Boltzmann equation in r2SCAN+rVV10 gives tetragonal magnesium vanadium sulfide (Mg3VS4) [I4/mmm] (temperature: 300) (remark: without scattering by spins) a direction-averaged lattice thermal conductivity κL at 300 K from dispersion-corrected r2SCAN of 19.8 W/(m·K), a r2SCAN BTE phonon thermal conductivity κph in the direction of poorest heat conduction at 300 K of 17.27 W/(m·K) and a κL anisotropy (max/min) at 300 K from the r²SCAN phonon BTE of 1.22.

Boltzmann equation in r2SCAN+rVV10 gives orthorhombic cesium beryllium tin telluride (Cs2BeSnTe4) [Fddd] (temperature: 300) a direction-averaged lattice thermal conductivity κL at 300 K from dispersion-corrected r2SCAN of 0.32 W/(m·K), a r2SCAN BTE phonon thermal conductivity κph in the direction of poorest heat conduction at 300 K of 0.22 W/(m·K), a κL anisotropy (max/min) at 300 K from the r²SCAN phonon BTE of 2.26, an average frequency-normalised phonon linewidth at 300 K (Boltzmann transport, r2SCAN) of 5.20 % and a relative coherence contribution to the lattice thermal conductivity at 300 K (BTE, r2SCAN) of 30.86 %.

Boltzmann equation in r2SCAN+rVV10 predicts that LiW2O4Br5 [P-1] (temperature: 300) has a direction-averaged lattice thermal conductivity κL at 300 K from dispersion-corrected r2SCAN of 1.91 W/(m·K), an average frequency-normalised phonon linewidth at 300 K (Boltzmann transport, r2SCAN) of 7.10 % and a relative coherence contribution to the lattice thermal conductivity at 300 K (BTE, r2SCAN) of 18.00 %.